{"formula": "WRu3", "sg": "P-6m2", "xc": "PBEsol with spin–orbit coupling", "intraband plasma frequency Ωp [eV]": 6.8, "⟨v_F²⟩^(1/2) [×10⁶ m/s]": 0.48, "D(EF) including both spins [per eV per atom]": 1.06, "electron-phonon coupling strength": 0.74, "λtr": 0.74, "λtr-weighted median phonon energy [meV]": 20}